Calculated properties

According to r2SCAN+rVV10, Np₂AuI₈ in P1̄ has a cohesive energy (E_coh) of 3.29 eV per atom, a DOS(E_F) of 0.16 per eV per atom, a bare Sommerfeld coefficient of 4.2 mJ/(mol K²), a theoretical density of 6.11 g/cm^3 and an E_form (SOC) of -0.954 eV per atom.
At the PET-MAD, harmonic, on a structure that the potential relaxed and DFT didn't level, TaSr₂P₂ in Pmmn shows an edge ratio ν_high/ν_low of the lowest-lying vibrational band gap predicted by an ML potential (1 for a gapless spectrum) of 1, a zero-point energy from a machine-learned potential of 30.8 meV per atom and a S_vib (298 K, MLIP) of 174.0 J/(mol K).